According to r2SCAN, Sc$_{4}$CO$_{3}$ (R$\bar{3}$m) has a total magnetic moment of 0.00 μB per formula unit. At the r2SCAN level, BaMn$_{4}$O$_{8}$ (I4/m) shows a total spin moment of 0.00 μB per formula unit. At the HSE06 level, MnAl (Pm$\bar{3}$m) (remark: another spin order may be lower) shows a M$_{tot}$ per f.u. of 3.67 μ_B. At the r2SCAN level, Zr$_{6}$AlSn (P$\bar{6}$m2) shows a net magnetic moment of 0.00 μB/formula unit. At the r²SCAN+rVV10 level, Ag$_{2}$HgSe$_{2}$ (C2/m) shows a net moment per formula unit of 0.00 μB. According to r²SCAN+rVV10, ZnAl$_{4}$As$_{4}$Se (R3m) has a magnetic moment of 0.00 μB/formula unit. At the r²SCAN+rVV10 level, Pd3Te8 (R-3) shows a magnetic moment per formula unit of 0.00 μB. According to r²SCAN+rVV10, Rb$_{9}$Sc$_{8}$O$_{16}$ (Cmmm) has a magnetic moment of 0.00 μB/formula unit. At the r²SCAN+rVV10 level, LiV$_{3}$O$_{4}$ (I4/mmm) shows a total magnetic moment per formula unit of 0.00 μB. At the r²SCAN+rVV10 level, BiMnSe$_{2}$Br (C2/m) shows a magnetic moment of 0.00 μB/formula unit. According to r2SCAN, Ba2Mg5Ag5 (Pmmm) has a magnetic moment of 0.00 μB/formula unit. At the PBEsol level, Lu$_{4}$SiAsSe$_{2}$ (I$\bar{4}$m2) shows a net magnetic moment of 0.00 μB per formula unit.